AgBiO3 (silver bismuthate) (C2/m); r²SCAN; unit cell volume (20 atoms) 306.7 Å³
Sr2HgO2Cl2 (C2/m); GGA-PBEsol; volume of the unit cell (14 atoms) 302.0 Å³
In3AlP3Bi (Pm); r²SCAN; unit cell volume 216.6 Å³; number of formula units Z 1
Zr5O8 (R-3m); GGA-PBEsol; cell volume V (hexagonal axes) 511.8 Å³; number of formula units Z 3
Mg10ZnIn6 (P-31m); r²SCAN; volume of the conventional unit cell 386.8 Å³; number of formula units Z 1
Ta2WO6 (P42/mnm); r²SCAN; unit-cell volume (Z = 2) 207.6 Å³
VWIn (P3m1); MACE-MPA-0 (machine-learned potential); unit cell volume 49.74 Å³; number of formula units Z 1
ZnGa2SSe3 (P1); r²SCAN; volume of the unit cell 163.5 Å³; number of formula units Z 1
Sc6Mn3AlGa2C3 (C2/m); MACE-MPA-0 (machine-learned potential); volume of the conventional unit cell 461.1 Å³; number of atoms in the cell 30; volume per atom 15.37 Å³
Pb2AlTaO6 (Fm-3m); r²SCAN; volume of the unit cell 483.2 Å³; number of atoms in the cell 40; volume per atom 12.08 Å³
Cu4TaW3O16 (P1); r²SCAN; cell volume V (Z = 1) 261.4 Å³
Zn3STe2 (I-4m2); GGA-PBE; cell volume V (12 atoms) 312.0 Å³; volume per atom 26.00 Å³
MnBrF (P21/m); r²SCAN+U+rVV10; unit-cell volume 123.7 Å³; number of formula units Z 2; volume per atom 20.61 Å³
MgZnO2 (P-4m2); SevenNet-l3i5+D3(BJ) (machine-learned potential); unit cell volume (8 atoms) 96.32 Å³; volume per atom 12.04 Å³
Au3In2 (P-3m1); PET-OMat-S (machine-learned potential); conventional cell volume (Z = 1) 110.0 Å³
EuIn30SnAs32 (P-43m); r²SCAN+rVV10; unit cell volume 1822 Å³; number of formula units Z 1; volume per atom 28.47 Å³